DFT results

AlCrTaC(11-20) surface [#187], film thickness 4.5 Å by PBEsol+DMFT → electronic heat capacity coefficient γ 7.664 mJ/(mol K²)
Ba4Ge2Bi5 [P2/m] by r²SCAN+rVV10 → energy above hull 56 meV/atom, cohesive energy 3.49 eV/atom, states at Fermi level 0.43 per eV per atom, unenhanced Sommerfeld coefficient 11.1 mJ/(mol K²), density 7.40 g/cm³, formation energy with spin-orbit coupling -0.793 eV/atom
GaY3S [#63] by r²SCAN+rVV10 → energy above hull 9 meV/atom, cohesive energy 5.09 eV/atom, states at Fermi level 0.57 per eV per atom, unenhanced Sommerfeld coefficient 6.65 mJ/(mol K²), density 4.93 g/cm³
CaNi2Si [Pmmn] by r2SCAN → energy above hull 0.0 meV/atom, cohesive energy 4.56 eV/atom, states at Fermi level 0.34 per eV per atom, unenhanced Sommerfeld coefficient 3.20 mJ/(mol K²), density 4.58 g/cm³
Ga3SiCN3 [#6] by r2SCAN → vibrational entropy (50 K) 3.2 J/(mol K), vibrational entropy (100 K) 20.8 J/(mol K), vibrational entropy (200 K) 66.4 J/(mol K), vibrational entropy (298 K) 112.0 J/(mol K), vibrational entropy (600 K) 220.8 J/(mol K), vibrational entropy (1000 K) 315.2 J/(mol K)
InCu4Ba2Ge3 [#115] by r2SCAN → energy above hull 96 meV/atom, cohesive energy 3.66 eV/atom, states at Fermi level 0.48 per eV per atom, unenhanced Sommerfeld coefficient 11.3 mJ/(mol K²), density 6.90 g/cm³
InPt2La [#166] by r2SCAN → energy above hull 25 meV/atom, cohesive energy 5.43 eV/atom, states at Fermi level 0.49 per eV per atom, unenhanced Sommerfeld coefficient 4.64 mJ/(mol K²), density 11.91 g/cm³, formation energy with spin-orbit coupling -0.965 eV/atom
Na5CaBr7 [Cmcm] by r²SCAN+rVV10 → isochoric heat capacity (50 K) 147 J/(mol K), isochoric heat capacity (100 K) 251 J/(mol K), isochoric heat capacity (200 K) 303 J/(mol K), isochoric heat capacity (298 K) 315 J/(mol K), isochoric heat capacity (600 K) 321 J/(mol K), isochoric heat capacity (1000 K) 324 J/(mol K)
Ba2Nb2O7 [C2/m] by r2SCAN → isochoric heat capacity (50 K) 66 J/(mol K), isochoric heat capacity (100 K) 125 J/(mol K), isochoric heat capacity (200 K) 187 J/(mol K), isochoric heat capacity (298 K) 218 J/(mol K), isochoric heat capacity (600 K) 255 J/(mol K), isochoric heat capacity (1000 K) 267 J/(mol K)
YMoN3 [Ama2] by r2SCAN → vibrational entropy (50 K) 7.0 J/(mol K), vibrational entropy (100 K) 25.0 J/(mol K), vibrational entropy (200 K) 64.0 J/(mol K), vibrational entropy (298 K) 97.0 J/(mol K), vibrational entropy (600 K) 170.0 J/(mol K), vibrational entropy (1000 K) 230.0 J/(mol K)
rock-salt TiC [Fm-3m] by r²SCAN with the coupling to phonons → Sommerfeld coefficient γ in r2SCAN 0.71 mJ/(mol K²) [expt.: Sommerfeld coefficient = 0.51 mJ/(mol K²) (B1 (NaCl type))]
MnVO5P [#2] by r²SCAN+U → isochoric heat capacity (50 K) 15.2 J/(mol K), isochoric heat capacity (100 K) 50.4 J/(mol K), isochoric heat capacity (200 K) 104.0 J/(mol K), isochoric heat capacity (298 K) 136.0 J/(mol K), isochoric heat capacity (600 K) 176.0 J/(mol K), isochoric heat capacity (1000 K) 190.4 J/(mol K)
PtIrY2C [#123] by r2SCAN → energy above hull 71 meV/atom, cohesive energy 6.59 eV/atom, states at Fermi level 0.37 per eV per atom, unenhanced Sommerfeld coefficient 4.30 mJ/(mol K²), density 10.21 g/cm³, formation energy with spin-orbit coupling -0.834 eV/atom
hexagonal LiZnSb [P63mc], element: Li by r²SCAN, harmonic → ratio of the lowest phonon gap's upper edge to its lower (1 if there is no gap) by r2SCAN 1, zero-point energy by r2SCAN 28.1 meV per atom, vibrational entropy at 298 K by r2SCAN 108.6 J/(mol K), mean frequency of Li's vibrations by r2SCAN 205 cm⁻¹, mean force constant of Li by r2SCAN 18 N/m, root-mean-square displacement of Li along one axis at 0 K by r2SCAN 0.1142 Å
Ti2WSi6 [#21], in the unit cell of WMo2Si6 by PBEsol+DMFT → electronic heat capacity coefficient γ 6.579 mJ/(mol K²)
Ti2Pu2O5Se2 [#139] by r2SCAN → energy above hull 0.0 meV/atom, cohesive energy 6.17 eV/atom, states at Fermi level 0.07 per eV per atom, unenhanced Sommerfeld coefficient 1.8 mJ/(mol K²), density 7.71 g/cm³, formation energy with spin-orbit coupling -2.960 eV/atom
Sn2CdMgP4 [#82] by r2SCAN → lowest optical phonon at the zone centre (negative if imaginary) 72.79 cm⁻¹, mean linear thermal expansion coefficient at 300 K 4.626 10⁻⁶/K, mean Grüneisen parameter at 300 K 0.606, heat capacity at constant pressure at 300 K 179.36 J/(mol K), entropy at 298.15 K 239.92 J/(mol K)
PaLaRb2S4 [#10] by r²SCAN+rVV10 → energy above hull 44 meV/atom, cohesive energy 5.07 eV/atom, states at Fermi level 0.41 per eV per atom, unenhanced Sommerfeld coefficient 7.68 mJ/(mol K²), density 4.79 g/cm³, formation energy with spin-orbit coupling -1.929 eV/atom
Zn2Cu2Mg [#166] by r2SCAN → energy above hull 70 meV/atom, cohesive energy 2.59 eV/atom, states at Fermi level 0.21 per eV per atom, unenhanced Sommerfeld coefficient 2.45 mJ/(mol K²), density 6.86 g/cm³
VZrTa4N6 [#174], in the unit cell of Ta4NbVN6 by PBEsol+DMFT → electronic heat capacity coefficient γ 5.51 mJ/(mol K²)
PtNbSTe3 [#156] by PBEsol+DMFT → electronic heat capacity coefficient γ 16.332 mJ/(mol K²)
PdNa2Se2 [#36] by r2SCAN → isochoric heat capacity (50 K) 45.5 J/(mol K), isochoric heat capacity (100 K) 88.5 J/(mol K), isochoric heat capacity (200 K) 113.5 J/(mol K), isochoric heat capacity (298 K) 119.5 J/(mol K), isochoric heat capacity (600 K) 123.5 J/(mol K), isochoric heat capacity (1000 K) 124.0 J/(mol K)
AuPd4Mg2Te [#166] by r2SCAN → energy above hull 89 meV/atom, cohesive energy 3.69 eV/atom, states at Fermi level 0.29 per eV per atom, unenhanced Sommerfeld coefficient 5.44 mJ/(mol K²), density 9.92 g/cm³, formation energy with spin-orbit coupling -0.497 eV/atom
RhIr [#166] by PET-OMAD-S (machine-learned potential) → entropy at 298.15 K 64.20 J/(mol K)
In2PtIr [#123] by r2SCAN → energy above hull 135 meV/atom, cohesive energy 4.72 eV/atom, states at Fermi level 0.23 per eV per atom, unenhanced Sommerfeld coefficient 2.20 mJ/(mol K²), density 14.91 g/cm³, formation energy with spin-orbit coupling -0.287 eV/atom
SmLiO2 [#14] by r2SCAN → isochoric heat capacity (50 K) 10.8 J/(mol K), isochoric heat capacity (100 K) 30.8 J/(mol K), isochoric heat capacity (200 K) 62.8 J/(mol K), isochoric heat capacity (298 K) 78.8 J/(mol K), isochoric heat capacity (600 K) 93.6 J/(mol K), isochoric heat capacity (1000 K) 97.6 J/(mol K)
K2(HCO3)F·H2O [#11] by r2SCAN → isochoric heat capacity (50 K) 50 J/(mol K), isochoric heat capacity (100 K) 101 J/(mol K), isochoric heat capacity (200 K) 142 J/(mol K), isochoric heat capacity (298 K) 165 J/(mol K), isochoric heat capacity (600 K) 209 J/(mol K), isochoric heat capacity (1000 K) 235 J/(mol K)
ZnCoRhTa [#119], external pressure of 20 GPa by PBEsol+DMFT → electronic heat capacity coefficient γ 3.464 mJ/(mol K²)
La4GeP2Se [#10] by r²SCAN+rVV10 → energy above hull 18 meV/atom, cohesive energy 5.60 eV/atom, states at Fermi level 0.16 per eV per atom, unenhanced Sommerfeld coefficient 2.96 mJ/(mol K²), density 5.61 g/cm³
YbCu2 [P63/mmc] by r2SCAN → energy above hull 8 meV/atom, cohesive energy 3.48 eV/atom, states at Fermi level 0.63 per eV per atom, unenhanced Sommerfeld coefficient 4.44 mJ/(mol K²), density 10.22 g/cm³, formation energy with spin-orbit coupling -0.228 eV/atom
SrMn2P2O8 [#148] by r²SCAN+U → isochoric heat capacity (50 K) 43 J/(mol K), isochoric heat capacity (100 K) 105 J/(mol K), isochoric heat capacity (200 K) 181 J/(mol K), isochoric heat capacity (298 K) 225 J/(mol K), isochoric heat capacity (600 K) 286 J/(mol K), isochoric heat capacity (1000 K) 309 J/(mol K)
RuAlSr4O8 [#65] by r2SCAN → vibrational entropy (50 K) 15 J/(mol K), vibrational entropy (100 K) 73 J/(mol K), vibrational entropy (200 K) 196 J/(mol K), vibrational entropy (298 K) 298 J/(mol K), vibrational entropy (600 K) 515 J/(mol K), vibrational entropy (1000 K) 686 J/(mol K)